DFT-PBEsol predicts that SnAu2SbBi2 (Cm) (at 4 GPa) (remark: doubtful: the k-mesh, or the interpolation on it, may be too coarse) has a density of states within about 0.2 eV of the Fermi energy of 0.343 states/eV per atom.